Calculated properties

r2SCAN meta-GGA gives a neutral oxygen vacancy defect (Vac(O)) in η-Ti3NiAl2O (O-rich) a formation energy of 5.95 eV.

r2SCAN meta-GGA gives a neutral gallium vacancy defect (Vac(Ga)) in monoclinic Y5Ga3 in C2/m (site 8j at 0.2 0.3 0.79, Ga-rich) a formation energy of 2.24 eV.

HSE06 hybrid DFT gives a neutral palladium vacancy defect (Vac(Pd)) (5-fold site) in tetragonal LaPd2GaGe in P4/nmm (30-atom cell, from the pure elements) (remark: doubtful: it includes the strain energy of another functional's geometry) a formation energy of 2.16 eV.

HSE06 hybrid DFT gives a neutral silver vacancy defect (Vac(Ag)) (site 1 of 2) in triclinic Ag2SnAsSe4 in P1 (32-atom cell, from the pure elements) (remark: doubtful: it includes the strain energy of another functional's geometry) a formation energy of -0.08 eV.

vdW-DF predicts that a neutral oxygen vacancy defect (Vac(O)) (next to 1 Sc and 1 Ta) in trigonal K3ScTa2O9 in P-3m1 (30-atom cell, from the pure elements) (remark: doubtful: it includes the strain energy of another functional's geometry) has a formation energy of 0.43 eV.

r2SCAN meta-GGA predicts that a neutral indium vacancy defect (Vac(In)) in tetragonal IrInO4 in I4_1md (24-atom cell, from the pure elements) has a formation energy of 6.79 eV.

optB88-vdW gives a neutral V vacancy in V2Ru3 in I4/mmm (25-atom cell, V-rich) (remark: doubtful: it includes the strain energy of another functional's geometry) a formation energy of 1.50 eV.

r2SCAN meta-GGA predicts that a neutral H interstitial in CoPtNi6 in P-6m2 (24-atom cell, from the pure elements) has a formation energy of 0.11 eV.

HSE06 hybrid DFT predicts that a neutral cadmium vacancy defect (Vac(Cd)) in trigonal Pb4Cd2Se5Te in P-3m1 (36-atom cell, from the pure elements) (remark: doubtful: it includes the strain energy of another functional's geometry) has a formation energy of 2.41 eV.

DFT (PBEsol) predicts that a neutral uranium vacancy defect (Vac(U)) in tetragonal Rb2UO4 in I4/mmm (35-atom cell, from the pure elements) has a formation energy of 20.55 eV.

r2SCAN+rVV10 gives a neutral silicon vacancy defect (Vac(Si)) in tetragonal Ga2SiTe in I-42d (Si-rich) a formation energy of 2.21 eV.

DFT (PBEsol) predicts that the neutral gallium self-interstitial (Ga(i)) in hexagonal Hf2GaN in P6_3/mmc (32-atom cell, from the pure elements) has a formation energy of 0.62 eV.

DFT (PBEsol) predicts that a neutral In-on-Ni antisite (site 2 of 2) in Ni6InSb in P-6m2 (24-atom cell, from the pure elements) has a formation energy of 1.25 eV.

LAK gives a neutral Si-on-Ge antisite in In2GeSiO7 in Cm (44-atom cell, from the pure elements) (remark: doubtful: it includes the strain energy of another functional's geometry) a formation energy of -3.85 eV.

r2SCAN meta-GGA gives a neutral Ga vacancy (site 3 of 4) in Ga6N5P in R3 (24-atom cell, from the pure elements) a formation energy of 4.62 eV.

MS1 gives a neutral silicon vacancy defect (Vac(Si)) (next to 2 Ni and 1 Si) in orthorhombic Sr2NiSi3 in Pmm2 (24-atom cell, from the pure elements) (remark: doubtful: it includes the strain energy of another functional's geometry) a formation energy of 2.10 eV.

DFT (PBEsol) predicts that a neutral gallium-on-phosphorus antisite (Ga(P)) (site 3 of 3) in triclinic Ga2Al2NP3 in P1 (32-atom cell, from the pure elements) has a formation energy of 2.73 eV.

DFT (PBEsol) gives a neutral oxygen vacancy defect (Vac(O)) (site 3 of 3) in orthorhombic HfZr3O8 in C222 (36-atom cell, from the pure elements) a formation energy of 6.47 eV.

DFT (PBEsol) predicts that the neutral fluorine interstitial (F(i)) in trigonal RaFeTeO6 in P312 (27-atom cell, from the pure elements) has a formation energy of -1.54 eV.

r2SCAN+rVV10 gives a neutral O interstitial in La2RhNi3Si4 in P-4m2 (30-atom cell, from the pure elements) a formation energy of -3.23 eV.

r2SCAN+U predicts that a neutral oxygen vacancy defect (Vac(O)) in gamma-Ni2SiO4 (O-rich) has a formation energy of 5.82 eV.

r2SCAN+D3(BJ) predicts that a neutral Li interstitial in NaLa2IrO6 in P21/c (40-atom cell, from the pure elements) (remark: doubtful: it includes the strain energy of another functional's geometry) has a formation energy of -1.43 eV.

HSE06 hybrid DFT gives the neutral manganese self-interstitial (Mn(i)) in tetragonal K3MnH5 in I4/mcm (36-atom cell, from the pure elements) (remark: not the ground state; doubtful: it includes the strain energy of another functional's geometry) a formation energy of 2.97 eV.

r2SCAN meta-GGA predicts that a neutral lithium vacancy defect (Vac(Li)) in cubic Li2CdPb in Fm-3m (Li-rich) has a formation energy of 0.89 eV.